Computed values

Pd$_6$RhMg [P4/mmm] was studied in r2SCAN + SOC, where its anisotropy constant K equals 0.75 MJ/m³, its anisotropy energy E$_{ani}$ equals 0.56 meV per magnetic atom, its magnetic anisotropy field H$_K$ equals 7.0 T, its hardness parameter κ equals 3.59, its theoretical maximum energy product equals 15 kJ/m³ and its spin contribution to the magnetization equals 0.27 T. Holes in HgAg$_2$SiS$_4$ [I$\bar{4}$2m] was studied in r2SCAN + SOC (remark: The undoped crystal's own electrons and holes change the coefficient by 10 μV/K or more up to 10¹⁹ per cm³ at 900 K, and the second set's often at heavier doping and lower temperature too. Those values hang on the gap, and on giving electrons and holes the same relaxation time. r2SCAN usually makes a gap too narrow. HSE06 gives these bands a gap of 1.53 eV), where its 600 K Seebeck coefficient when doped to 1e+18 carriers per cubic centimeter equals 668 μV/K, its 600 K Seebeck coefficient when doped to 1e+19 carriers per cubic centimeter equals 474 μV/K, its 600 K Seebeck coefficient when doped to 1e+20 carriers per cubic centimeter equals 278 μV/K and its 600 K Seebeck coefficient when doped to 1e+21 carriers per cubic centimeter equals 118 μV/K. Within r2SCAN+U+rVV10, the (101) facet of Cu(NO$_3$)$_2$ (copper nitrate) [P4$_1$2$_1$2] is found to have an E$_{surf}$ of 0.4 J/m^2. Within DFT (r2SCAN), Ca6SnGe2 [Immm] is found to have a plasma frequency ω$_p$ of 2.13 eV, an rms band velocity at the Fermi level of 5.33 ×10⁵ m/s, a product of resistivity and mean free path of 70.6 ×10⁻¹⁶ Ω m², a minimum plasma energy ħω_p of 0.97 eV, a maximum plasma frequency of 3.39 eV and a ρ$_{0λ}$ along the best axis of 33.9 ×10⁻¹⁶ Ω m². Sb on Al's site in amorphous MgAl2O4 (mean over sites) was studied in hybrid DFT (HSE06) (remark: this method missed its lab check; a learned potential made the glass), where its vertical defect level above E$_v$, charge state 0 to +1 equals 0.26 eV, its vertical transition level (0 → +1), depth below the conduction band minimum equals 4.92 eV, its vertical defect level above E$_v$, charge state -1 to 0 equals 2.85 eV and its vertical transition level (-1 → 0), depth below the conduction band minimum equals 2.32 eV. Within DFT (r2SCAN), Sn$_2$Pd$_2$Li [P$\bar{3}$m1] is found to have a DOS at E$_F$ with SOC of 0.26 per eV per atom. Within r2SCAN, from the optical spectrum, Zr$_3$S$_4$ [Cmmm] is found to have an intraband plasma frequency of 5.10 eV. CuPd$_3$Sr$_2$ [R$\bar{3}$m] was studied in DFT (r2SCAN), where its electric field gradient (EFG) V$_{zz}$ at strontium nuclei equals 0.05 ×10²¹ V/m², its EFG asymmetry parameter η at the Sr site equals 0.00, its magnitude of e²qQ/h at the Sr site equals 0.370 MHz, its max. NQR freq. (Sr) equals 0.062 MHz, its electric field gradient (EFG) V$_{zz}$ at palladium nuclei equals -12.7 ×10²¹ V/m² and its EFG asymmetry parameter η at the Pd site equals 0.47. Within r2SCAN + SOC, electrons in Zn$_3$ScP$_3$ [P6$_3$/mmc] (remark: The undoped crystal's own electrons and holes change the coefficient by 10 μV/K or more up to 10¹⁸ per cm³ at 300 K, up to 10¹⁹ at 600 K and up to 10²⁰ at 900 K, and the second set's often at heavier doping and lower temperature too. Those values, of which some even have their sign reversed, hang on the gap, and on giving electrons and holes the same relaxation time. r2SCAN usually makes a gap too narrow) is found to have a 900 K Seebeck coefficient when doped to 1e+20 carriers per cubic centimeter of -262 μV/K and a 900 K Seebeck coefficient when doped to 1e+21 carriers per cubic centimeter of -148 μV/K. Within BLYP, cadmium-site sodium in CdIn$_2$O$_4$ (cadmium indate) [I4$_1$/amd] (1 in 4) is found to have a net spin magnetic moment per cell of 1 μB and a maximum site-projected spin moment of 0.110 μB. Within r2SCAN+rVV10, ZrN (zirconium mononitride) [P6$_3$/mmc] is found to have a density ρ of 7.28 g/cm3, a signed distance to the hull of all other phases (positive above) of 24 meV/atom, an atomization energy per atom of 7.40 eV per atom and a DOS at the Fermi level of 0.34 per eV per atom. Experimentally, ZrN (Fm-3m) has a density of 7.32 g/cm³ (theoretical density). Experimentally, ZrN (cubic, Fm-3m) has a cohesive energy of 7.51 eV per atom (atomization energy from thermochemical data at 298 K). Within r2SCAN+rVV10 with HSE06 band edges, cubic Sc$_4$C$_3$(110) grown on cubic AlAs(110) is found to have a valence band step from AlAs to Sc$_4$C$_3$ of 1.66 eV and a conduction band step from AlAs to Sc$_4$C$_3$ of 0.654 eV. Within DFT (r2SCAN), Mg$_4$CdS$_3$Te$_2$ [Imm2] is found to have a V/N of 27 Å³/atom. Al on In's site next to Si on In's site in bixbyite In2O3 [Ia-3] was studied in hybrid DFT (HSE06), where its total spin moment for q = +2 equals 1 μB and its total spin moment for q = +1 equals 0 μB. C12H9NOS2 [P21/c] was studied in HSE06+D3(BJ) (remark: doubtful: the cell isn't fully relaxed), where its average electron effective mass equals 3.70 m₀. Within DFT (r2SCAN), the (010) surface of SrI2 [Pbca] (22.7 Å film) is found to have an E$_{surf}$ of 0.2 J/m^2.